Calculated properties

[r²SCAN+rVV10] C18H12Cl3OP (space group P-1, triclinic): n(C 2p) per atom summed over filled states = 2.8, DOS-weighted average of E − E_VBM over occupied C 2p states = -4.44 eV, n(H 1s) per atom summed over filled states = 0.7, DOS-weighted average of E − E_VBM over occupied H 1s states = -5.50 eV, n(P 3p) per atom summed over filled states = 1.9, DOS-weighted average of E − E_VBM over occupied P 3p states = -5.24 eV
[r2SCAN meta-GGA] Cs2RbLuF6 (space group Fm-3m, cubic): calculated E_g = 6.0 eV
[r²SCAN+rVV10] Cu2NiHfTe8 (space group P-3m1, trigonal): magnetization M = 0.0 μ_B/atom
[r2SCAN meta-GGA] Ta4Ir5Sb5 (space group I-4, tetragonal): Miller δ = 0.000 pm/V
[r2SCAN meta-GGA] FePd6 (space group C2/m, monoclinic): enthalpy of formation = -0.1 eV per atom
[r2SCAN meta-GGA] Y4ZrRh5 (space group P4/mmm, tetragonal): enthalpy of formation = -0.9 eV per atom
[r2SCAN meta-GGA] Ba4IrO6 (space group R-3c, rhombohedral): magnetization M = 0.0 μ_B/atom
[r2SCAN meta-GGA] ScRuZn2 (space group I4/mmm, tetragonal): calculated density = 7.684 g cm⁻³, mean nearest-neighbour (NN) spacing = 2.694 Å, a-axis lattice constant = 3.810 Å, c-axis length = 8.242 Å, average of the 12 shortest interatomic distances from the Sc site = 2.769 Å